Calculated properties

crystal & space group & case & method & remark & result & observed \\
\hline
tetragonal Ag$_2$InTeSe$_4$ & I$\bar{4}$m2, no. 119 & - & r²SCAN & - & Ag-4d N(E$_F$) per eV per Ag atom 0.10; In-5s N(E$_F$) per eV per In atom 0.20; In-5p N(E$_F$) per eV per In atom 0.057; Te-5s N(E$_F$) per eV per Te atom 0.045; Te-5p N(E$_F$) per eV per Te atom 0.41; Se-4p N(E$_F$) per eV per Se atom 0.29 & - \\
tetragonal copper aluminum telluride & I$\bar{4}$2d, no. 122 & - & r2SCAN+rVV10 & - & directionally averaged linear thermal expansion coefficient α$_L$ at 100 K 4.3 ppm/K; directionally averaged linear thermal expansion coefficient α$_L$ at 200 K 7.2 ppm/K; directionally averaged linear thermal expansion coefficient α$_L$ at room temperature 8.0 ppm/K; directionally averaged linear thermal expansion coefficient α$_L$ at 400 K 8.4 ppm/K; directionally averaged linear thermal expansion coefficient α$_L$ at 500 K 8.5 ppm/K; directionally averaged linear thermal expansion coefficient α$_L$ at 700 K 8.7 ppm/K & linear thermal expansion coefficient 9.13 10⁻⁶/K (chalcopyrite, powder, 298 K, average over directions, (2a+c)/3, X-ray diffraction) \\
NbMo3N4 & P63mc & - & r²SCAN & - & magnetic moment per atom 0.00 μB/atom & - \\
Mg4NbRh4Al & Cmmm & - & r²SCAN & - & average volume per atom 16.0 A^3/atom & - \\
amorphous Si$_{0.7}$Ge$_{0.3}$O$_2$ on a gallium nitride substrate & - & - & dielectric-dependent PBE0 & a learned potential made the glass & theoretical electronic band gap of the insulating layer 8.155 eV & - \\
zinc blende ZnTe & - & S at the Te position, Δμ at the growth limit of lowest defect ΔH$_f$ & r2SCAN+rVV10 with HSE06 band edges & - & defect formation energy at the valence band maximum (q = 0) 0.42 eV; defect formation energy at the valence band maximum (q = -1) 3.32 eV & - \\
WNi6Pt2 & P-1 & - & r²SCAN & - & magnetic moment per atom 0.24 μB/atom & - \\
tetragonal CsKOsO$_4$ & I$\bar{4}$, no. 82 & in the unit cell of CsRbOsO$_4$ & r2SCAN+D3(BJ)-ATM & - & ⟨ε$_∞$⟩ 2.314; orientationally averaged refractive index in the long-wavelength limit 1.521 & - \\
orthorhombic Ca$_3$Ni$_{14}$Si & Cmmm, no. 65 & - & r²SCAN & - & E$_f$ -0.18 eV/atom & - \\
hexagonal tin ditelluride & P6$_3$mc, no. 186 & - & r²SCAN & doubtful: it includes the strain energy of another functional's geometry & E$_f$ -0.13 eV/atom & - \\
orthorhombic ordered CaPd$_2$Si$_{0.5}$Ge$_{0.5}$Bi & Amm2, no. 38 & - & GGA-PBEsol & - & minimum optical phonon frequency ω$_{min}$ at the Γ point (imaginary modes negative) -34.19 cm^-1 & - \\
monoclinic Sb$_3$O$_4$F & Cc, no. 9 & - & r2SCAN+rVV10 & - & fluorine electric field gradient (V$_{zz}$) 9.06 ×10²¹ V/m²; η$_Q$(F) 0.20 & - \\
orthorhombic CaAgP & Pnma, no. 62 & - & r2SCAN shifted to the HSE06 gap & - & static index of refraction (electronic only) 3.32; ion-clamped dielectric constant 11.0; real part of the complex refractive index at 589 nm 4.17; birefringence Δn at long wavelengths 0.208; optical birefringence at 589 nm 0.856; direct-transition absorption onset at α = 1 × 10⁴ cm⁻¹ 1.41 eV & - \\
LaVO4 & P21/c & Mo on V's site & r2SCAN with HSE06 band edges & - & emission linewidth at room temperature for hole capture by the 0 charge state 0.73 eV & - \\
LaSc3Ni8 & P3m1 & - & r²SCAN & - & width of the hyperbolic region 0.00 eV; average imaginary part of the interband relative permittivity (800–2500 nm) 52 & - \\
Ca2In4S5O3 & Cm & - & GGA-PBEsol & doubtful & ⟨ε$_∞$⟩ 6.043; orientationally averaged refractive index in the long-wavelength limit 2.458 & - \\
Sc3ZrB8 & P6/mmm & - & r²SCAN & - & plasma frequency ω$_p$ 4.59 eV; square root of the mean-square Fermi velocity 5.88 ×10⁵ m/s; ρλ 14.3 ×10⁻¹⁶ Ω m²; smallest principal plasma frequency 3.83 eV; maximum plasma energy ħω_p 4.92 eV; ρ × λ (best axis) 11.9 ×10⁻¹⁶ Ω m² & - \\
chalcopyrite BeSnAs2 & I-42d & electrons & r2SCAN + SOC & The undoped crystal's own electrons and holes change the coefficient by 10 μV/K or more up to 10¹⁸ per cm³ at 900 K, and the second set's often at heavier doping and lower temperature too. Those values hang on the gap, and on giving electrons and holes the same relaxation time. r2SCAN usually makes a gap too narrow. HSE06 gives these bands a gap of 1.22 eV & largest ratio of power factor to scattering time at room temperature 15 ×10¹⁰ W/(m K² s); largest ratio of power factor to scattering time at 600 K 54 ×10¹⁰ W/(m K² s); largest ratio of power factor to scattering time at 900 K 100 ×10¹⁰ W/(m K² s) & - \\
cubic Li$_4$HF$_3$ & Pm$\bar{3}$m, no. 221 & - & G0W0+BSE & - & E$_b$^exc of the direct-exciton ground state 1.716 eV; energy of the first bright exciton 9.498 eV; refractive index n at 589 nm with electron-hole interaction 1.503 & - \\
trigonal RbAg$_2$FeV$_2$O$_8$ & P$\bar{3}$, no. 147 & - & r2SCAN+U & - & compression modulus 96 GPa & - \\
Y3Zr3CuTe2 & P-62m & - & r²SCAN & - & zirconium site moment 0.08 Bohr magnetons; copper site moment 0.08 Bohr magnetons & - \\
tetragonal Al$_2$SeO$_6$ & P4$_2$/mnm, no. 136 & temperature: 300 & r²SCAN & - & c-axis phonon thermal conductivity κ$_{ph}$ at room temperature (Boltzmann transport equation, r²SCAN meta-GGA) 42.50 W/m·K & - \\
BiInMn2O6 & R3 & As substituting for Bi, 1 in 4 & HSE & - & energy of substitution 1.05 eV & - \\
tetragonal ordered CdS$_{0.6}$Te$_{0.4}$ & I$\bar{4}$m2, no. 119 & -1.5% [001] uniaxial strain & PET-OMAD-S+D3(BJ) (machine-learned potential) & - & minimum optical phonon frequency ω$_{min}$ at the Γ point (imaginary modes negative) 25.61 cm^-1 & - \\